Computed values

## Au2ZnIn [P4mm]
r²SCAN results
DOS(EF) (with SOC): 0.25 per eV per atom

## SrGaAtO6 [P-31c]
r²SCAN shifted to the HSE06 gap results
no(589 nm): 2.04
nc(589 nm): 1.93